| formula | space group | system | functional | formation energy [eV per atom] | experiment |
|---|---|---|---|---|---|
| KBeP | Pnma, no. 62 | - | DFT (r2SCAN) | -0.6 | - |
| MnGa4 | Im-3m, no. 229 | - | hybrid DFT (HSE06) | 0.0 | - |
| NbS4 | P-1, no. 2 | - | r2SCAN+rVV10 | -0.7 | - |
| BaCuInS3 | Pmn2_1, no. 31 | - | r2SCAN+rVV10 | -1.2 | - |
| Mn2SnAl | P4/mmm, no. 123 | - | DFT-PBEsol | 0.1 | - |
| ZnGaSnSb3 | R3m | - | r2SCAN+rVV10 | 0.0 | - |
| Bi2S2Se | R-3m, no. 166 | nanosheet, 1-layer | rVV10 | -0.4 | - |
| LiScPtSn | F-43m, no. 216 | - | MACE-MPA-0 (machine-learned potential) | -0.9 | - |
| Ca6Si2SO | C2/m | - | PBEsol+D3(BJ) | -1.4 | - |
| Ca8Rh4B | Fd-3m, no. 227 | - | DFT (r2SCAN) | -0.4 | - |
| RbYCoCl6 | C2 | - | r2SCAN+U+rVV10 | -2.0 | - |
| B1 magnesium monosulfide | - | - | vdW-DF3-opt2 | -1.6 | formation enthalpy -348 kJ/mol, or -1.8 eV/atom (niningerite, 298.15 K) |
| Nb2MoReS8 | P3m1, no. 156 | - | r2SCAN+rVV10 | -1.0 | - |
| Y2Ir4Ga3Ge | P-4m2, no. 115 | - | DFT (r2SCAN) | -0.8 | - |
| strontium gallate (SrGa2O4) | P2_1, no. 4 | - | hybrid DFT (HSE06) | -2.3 | - |
| HgCd2Te3 | Pmn21 | - | DFT (r2SCAN) | -0.4 | - |